DFT results

Co3Si (P63/mmc), -2.4% uniaxial strain along [0001] by PBEsol+DMFT → linear specific heat coefficient γ 18.900 mJ/(mol K²)
TiNb2Mo3 intermetallic (Cmmm) by PBEsol+DMFT → linear specific heat coefficient γ 17.304 mJ/(mol K²)
WMoRu5Ag (Amm2) by PBEsol+DMFT → linear specific heat coefficient γ 17.328 mJ/(mol K²)
RhNi3 intermetallic (I4/mmm) by PBEsol+DMFT → linear specific heat coefficient γ 42.40 mJ/(mol K²)
Ti2Ni3 intermetallic (I4/mmm) by PBEsol+DMFT → linear specific heat coefficient γ 9.315 mJ/(mol K²)
titanium carbide Ti3C (R-3c) by PBEsol+DMFT → linear specific heat coefficient γ 7.604 mJ/(mol K²)
PtCo3Al4 (P4/mmm) by PBEsol+DMFT → linear specific heat coefficient γ 7.040 mJ/(mol K²)
VW3Se7Te (P3m1) by PBEsol+DMFT → linear specific heat coefficient γ 21.83 mJ/(mol K²)